Calculated properties

## LiYCl4 (C2/m, no. 12), uniaxially strained by +1% along [010]
HSE06+D3 results
volume: 25.9 Å³/atom

## Mn2ZnC (P63/mmc, no. 194)
DFT (PBEsol) results
volume: 10.7 Å³/atom

## Sr2Au3In4Bi (P-4m2, no. 115)
DFT (r2SCAN) results
volume: 26.5 Å³/atom

## Zr5TaC2N4 (P-6m2)
r2SCAN+SOC results
volume: 12.1 Å³/atom